First-principles data

r2SCAN+rVV10 gives ordered SrSe<sub>0.2</sub>S<sub>0.8</sub> (C2/m) a shortest Sr–S bond length of 3.00 Å and a shortest Sr–Se bond length of 3.07 Å. r2SCAN predicts that USiAsO (Pmmn) has a mean atoms-in-molecules (AIM) basin volume for U of 18.1 Å3, a mean atoms-in-molecules (AIM) basin volume for Si of 19.3 Å3, a mean atoms-in-molecules (AIM) basin volume for As of 25.0 Å3 and a mean atoms-in-molecules (AIM) basin volume for O of 10.8 Å3. r2SCAN + spin-orbit coupling gives electrons in InAl2N3 (Cc) a (S²σ/τ)_max at T = 300 K of 2.0 ×10¹⁰ W/(m K² s), a (S²σ/τ)_max at T = 600 K of 5.6 ×10¹⁰ W/(m K² s) and a (S²σ/τ)_max at T = 900 K of 10 ×10¹⁰ W/(m K² s). r2SCAN predicts that neutral V<sub>Ti</sub> in indium titanium oxide (In<sub>2</sub>TiO<sub>5</sub>) (Pnma) (μ_Ti at the Ti-rich limit) has a ΔE<sub>f</sub> of 14.04 eV. PBEsol predicts that PdIrGe (P63mc) has a mean atomic volume of 14.9 Å³ per atom. r2SCAN gives yttrium ruthenium indium germanide (Y<sub>3</sub>RuIn<sub>3</sub>Ge<sub>2</sub>) (P-62m) a Fermi-level density of states of 0.28 per eV per atom. r2SCAN predicts that GaAsO<sub>4</sub> (C222<sub>1</sub>) (for T = 600 K) has a median group velocity v<sub>g</sub> of the heat carriers of 2.4 km s⁻¹. r2SCAN predicts that the (100) surface of tetragonal W<sub>5</sub>Si<sub>3</sub> (W termination above Si) has a scalar surface stress ½ Tr f (positive if tensile) of 3.0 N/m. r2SCAN with HSE06 band edges gives Ca on K's site in KH (Fm-3m) (in equilibrium with the phases into which the crystal would decompose) an energy of defect formation with the Fermi level at the gap centre of -0.44 eV. r2SCAN gives Ir-193 Mossbauer data on YMg<sub>2</sub>Ir intermetallic (Cmcm) a δ(Ir) relative to metallic Ir of 1.88 mm/s. r2SCAN gives Ti<sub>4</sub>GeN<sub>3</sub> (P6<sub>3</sub>/mmc) a Drude plasma frequency calculated with r2SCAN of 4.34 eV, a r2SCAN square-wire resistivity ρ (w = 8 nm, T = 300 K) of 42.0 μΩ-cm, an electron-phonon resistivity at 77 K in the Ziman approximation of 2.68 μΩ-cm, a Drude mean free time of electrons at 300 K from the r2SCAN functional of 8.0 fs, a temperature coefficient of resistivity (TCR) due to electron-phonon scattering at 300 K, calculated with r2SCAN of 0.437 % per K and a resistivity anisotropy ρ<sub>max</sub>/ρ<sub>min</sub> (r2SCAN) of 1.26. r2SCAN+U predicts that NaUO<sub>2</sub>F<sub>2</sub> (P2<sub>1</sub>/c) has a ΔH<sub>f</sub> of -3.40 eV atom⁻¹.